Computed values

Calculations on the Pm-3m RuAl (110)/Cmcm LaRh (010) interface with r²SCAN+rVV10 yield a W_sep of 2.74 J m-2, a shortest distance across the interface of 2.44 Å and a contact potential difference of 1.97 eV.